Calculated properties

Calculations on TmSb (P63/mmc) with DFT (PBE) yield a cell volume (4 atoms) of 124.1 Å³.
With DFT (r2SCAN), we obtain for trigonal SrLaCu2Sb2 (P-3m1, trigonal) a cell volume (6 atoms) of 153.0 Å³.
With GAM, we obtain for cubic Pb2SeTe (Fd-3m, cubic) a cell volume (64 atoms) of 2272 Å³.
With PET-OMat-S (machine-learned potential), we obtain for rhombohedral B2PSb (R3m, rhombohedral) a cell volume (hexagonal axes, Z = 6) of 360.4 Å³.
With PET-OMAD-S (machine-learned potential), we obtain for tetragonal SnBiSbSe4 (I-4m2, tetragonal) a cell volume (Z = 2) of 383.2 Å³.
Calculations on monoclinic ErNbO4 (erbium niobate) (C2/c, monoclinic) with DFT (r2SCAN) yield a cell volume (24 atoms) of 288.0 Å³.
With DFT (r2SCAN), we obtain for Lu2Sn2O7 (Fd-3m) a cell volume (88 atoms) of 1100 Å³.
Calculations on tetragonal Cu3AlTe4 (I-42m, tetragonal) with DFT (PBEsol) yield a cell volume (16 atoms) of 409.2 Å³.